DFT results

Crystal & Space group & Functional & Result \\
\hline
ScTaGa2As2 & F222 & PBEsol & conventional cell volume (24 atoms) 399.4 Å³ \\
Heusler MnCo2Si & Fm-3m & LDA & volume of the unit cell 167.0 Å³; number of atoms in the cell 16 \\
RuCo3Si8 & Cmmm & PBEsol & conventional cell volume 313.6 Å³; number of formula units Z 2 \\
monoclinic Ag47TlS24 & Pm & r²SCANh & unit cell volume (Z = 1) 1486 Å³ \\
hexagonal SiSn & P-6m2 & r²SCAN+rVV10 & unit cell volume 107.5 Å³; number of formula units Z 2 \\
trigonal Ag2SrS2 & P-3m1 & revTPSS & unit cell volume (5 atoms) 110.2 Å³ \\
tetragonal W2ZnCaO8 & I-4 & vdW-DF-cx & conventional cell volume (Z = 2) 283.7 Å³; volume per atom 11.82 Å³ \\
rhombohedral InZn2La4 & R-3m & HSE06 & unit cell volume (hexagonal axes) 637.5 Å³; number of formula units Z 3; volume per atom 30.36 Å³ \\
tetragonal ordered Sn0.5Si0.5O2 & I-4m2 & rigid-ion Morse (force field) & unit-cell volume (12 atoms) 133.0 Å³; volume per atom 11.09 Å³ \\
tetragonal Pt9Fe2Cr & P4/mmm & r²SCAN & cell volume 176.6 Å³; number of atoms in the cell 12 \\
monoclinic C6N4S2Cl2 & P2_1/c & r²SCAN+rVV10 & conventional cell volume (Z = 2) 418.3 Å³; volume per atom 14.94 Å³ \\
WO3 & Aem2 & HSE06 & unit cell volume (80 atoms) 1149 Å³ \\
cubic CuMoTi2 & Fm-3m & EAM (force field) & volume of the unit cell 255.1 Å³; number of formula units Z 4 \\
tetragonal NbMoHf & P4/nmm & r²SCAN & unit cell volume (6 atoms) 110.3 Å³ \\
trigonal Ti3C2N & P-3m1 & PBEsol & conventional cell volume 58.16 Å³; number of formula units Z 1 \\
hexagonal AuEuSb & P6_3/mmc & BLYP & cell volume (Z = 2) 177.4 Å³; volume per atom 29.56 Å³ \\
trigonal ordered InP0.5As0.5 & P3m1 & GFN1-xTB (tight binding) & cell volume V (4 atoms) 109.0 Å³; volume per atom 27.25 Å³ \\
trigonal WTiCdO6 & P-31c & r²SCAN & cell volume (18 atoms) 219.3 Å³; volume per atom 12.18 Å³ \\
rhombohedral GeSi3C4 & R3m & PBEsol & unit cell volume (hexagonal axes) 261.9 Å³; number of formula units Z 3 \\
cubic GaFe3H & Pm-3m & PBE & cell volume V 50.10 Å³; number of formula units Z 1 \\
tetragonal ordered Cs0.5K0.5CaSb & P4mm & r²SCAN & unit-cell volume 250.8 Å³; number of atoms in the cell 6 \\
AgGaV2O7 & P21/c & HSE06 & conventional cell volume 627.4 Å³; number of atoms in the cell 44 \\
rhombohedral MgCaS2 & R-3m & r²SCAN & volume of the conventional unit cell (hexagonal axes, Z = 3) 243.0 Å³ \\
HfAl3C3Si & R3m & PBEsol & unit cell volume (hexagonal axes) 290.3 Å³; number of formula units Z 3 \\
AgBi3Se6 & P-1 & vdW-DF3-opt1 & unit cell volume 270.3 Å³; number of formula units Z 1 \\
trigonal IrCsSe2 & P-3m1 & r²SCAN & cell volume V 103.4 Å³; number of atoms in the cell 4 \\
monoclinic VHfO4 & P2_1/c & CHGNet 0.3.0 (machine-learned potential) & volume of the conventional unit cell (Z = 4) 262.3 Å³ \\
cubic Y3RbF10 & Fm-3m & r²SCAN & conventional cell volume (Z = 8) 1557 Å³ \\
monoclinic HfLiRbTe3 & P2_1/m & r²SCAN+rVV10 & volume of the conventional unit cell 383.6 Å³; number of atoms in the cell 12 \\
tetragonal CuScOTe & P4/nmm & r²SCAN & cell volume V (8 atoms) 135.0 Å³ \\
Sr6Gd2In4O15 & C2 & PBE+U & unit cell volume (54 atoms) 899.1 Å³; volume per atom 16.65 Å³ \\
monoclinic Ru10SiGe & C2/m & r²SCAN & unit cell volume 326.3 Å³; number of formula units Z 2 \\